According to r2SCAN+rVV10, NaAg2ZnBr6 (space group C2/c, no. 15) has a magnetic moment per atom of 0.10 μ_B/atom.
At the r2SCAN+rVV10 level, Sr2HfS4 (space group Pbam, no. 55) shows an isochoric specific heat capacity (298 K) of 0.336 J g⁻¹ K⁻¹.
According to PET-OMat-S (machine-learned potential), Pd2Zn3 (space group P-3m1, no. 164) has a lowest q = 0 optical phonon frequency ν_opt (minus sign if imaginary) of 98.24 cm⁻¹.
According to HSE06, Cd3HgS3Te (space group P3m1, no. 156) (at 4 gigapascals) has a calculated band-gap energy of 0.29 eV.